| formula | space group | method | remark | result |
|---|---|---|---|---|
| NaFeO$_2$ | I$\bar{4}$2d, #122 | PBE | - | total magnetic moment 0.00 μB per formula unit |
| Na$_2$Co$_2$O$_5$ | Ccc2, #37 | r2SCAN | - | magnetic moment 0.00 μB/formula unit |
| NaFeO6Br | P312 | TASK | another spin order may be lower | total spin moment 2.00 μB per formula unit |
| Ag$_8$RuV$_7$F$_{48}$ | R$\bar{3}$, #148 | r2SCAN | the magnetic order is undecided | magnetic moment per formula unit 3.00 μB |
| CoIn$_2$Ni | P4/mmm, #123 | LDA (VWN) | another spin order may be lower | total magnetic moment per formula unit 0.70 μB |
| WFe$_2$Pt$_3$ | P4/mmm, #123 | r2SCAN | - | magnetic moment per formula unit 0.00 μB |
| half-Heusler ScPdSb | F-43m | r2SCAN | - | total magnetic moment per formula unit 0.00 μB |
| LaBC$_5$ | Amm2, #38 | r2SCAN | - | net moment 0.00 μB/formula unit |
| rhombohedral LaFeO$_3$ | - | N12 | other calculations of this phase find no net moment | magnetic moment per formula unit 2.39 μB |
| Cs$_5$TlPo$_2$S | Amm2, #38 | optB86b-vdW | - | total magnetic moment per formula unit 0.00 μB |
| Zr$_5$NbSn$_2$ | P$\bar{4}$m2, #115 | r2SCAN | the magnetic order is undecided | net moment per formula unit 2.09 μB |
| MnPt$_2$Al$_4$ | R$\bar{3}$m, #166 | r2SCAN+rVV10 | - | total magnetic moment 0.00 μB per formula unit |